| Crystal | Space group | Theory | Third-law entropy at 298.15 K [J/(mol K)] | observed |
|---|---|---|---|---|
| tetragonal rutile stannic oxide (SnO2) | - | GGA-PBEsol | 56.10 | standard entropy 49 J/(mol K) (298 K) |
| Al3P2Sb | No. 156 | GGA-PBEsol | 154.02 | - |